With PBEsol, we obtain for InGaTe₃ (space group R32) (remark: doubtful: the result may have an error that comes from the set-up or the analysis) a mean first-shell distance ⟨R⟩ for the Te site of 2.853 Å.